r²SCAN run on Sc2Rh2Ga3Al (Cm) finished: volume of the conventional unit cell (16 atoms) = 265.9 Å³
r²SCAN run on ScLuO₂ (R3̄m) finished: volume of the conventional unit cell (hexagonal axes, Z = 3) = 190.3 Å³, volume per atom = 15.86 Å³
r²SCAN run on Ga₃La₅ (P6₃/mcm) finished: volume of the conventional unit cell (16 atoms) = 500.4 Å³
PBEsol run on Ge₅S₇ (C2/m) finished: volume of the conventional unit cell (Z = 2) = 459.6 Å³
r²SCAN run on Au₄RhY₅ (P4/mmm) finished: volume of the conventional unit cell (Z = 1) = 224.1 Å³
r2SCAN0 run on β-Ga₂Se₃ (Cc) finished: volume of the conventional unit cell = 498.4 Å³, number of formula units Z = 4
PET-MAD-S 1.6 (machine-learned potential) run on PbCu₆ (R3̄m) finished: volume of the conventional unit cell (hexagonal axes, 21 atoms) = 293.2 Å³
r2SCAN+U run on K2Cr3Cl2F6 (P21/c) finished: volume of the conventional unit cell = 458.9 Å³, number of atoms in the cell = 26
PBEsol run on Sn₂ScKO₆ (P4/mmm) finished: volume of the conventional unit cell (Z = 1) = 127.0 Å³
r2SCAN+U+rVV10 run on NaFeO(SeO3) (P212121) finished: volume of the conventional unit cell (Z = 4) = 354.5 Å³
r2SCAN+rVV10 run on InSc₂NaS₄ (R3̄m) finished: volume of the conventional unit cell (hexagonal axes, Z = 3) = 505.2 Å³, volume per atom = 21.05 Å³
PBE run on SnGeO₄ (Pmn2₁) finished: volume of the conventional unit cell = 133.9 Å³, number of formula units Z = 2
r2SCAN+D3(BJ) run on TeS₂ (P3̄m1) finished: volume of the conventional unit cell = 73.08 Å³, number of formula units Z = 1, volume per atom = 24.36 Å³
PET-OMat-S (machine-learned potential) run on CuSr₂O₄ (I4/mmm) finished: volume of the conventional unit cell (14 atoms) = 187.9 Å³
PET-OMat-S (machine-learned potential) run on anatase-type ZrO₂ finished: volume of the conventional unit cell (Z = 4) = 175.1 Å³
r²SCAN run on Ir₃Ni₂B₃ (Imm2) finished: volume of the conventional unit cell (16 atoms) = 165.3 Å³